Simulation summary

Within r2SCAN+U, Ba2LuO6W in R-3m, No. 166 is found to have a convex hull distance ΔE_hull of 6 meV per atom and a mass per unit volume of 8.33 g/cc.
Within r2SCAN meta-GGA, Al2Au4MgSc in R-3m, No. 166 is found to have a calculated E_g of 0.00 eV.